Simulation summary

Q: What does r2SCAN+U, at the ground state's structure give for RbY2F7 (Cmmm)?
A: The estimated energy gap from the Eu²⁺ 5d level to the bottom of the conduction band is 1.18 eV.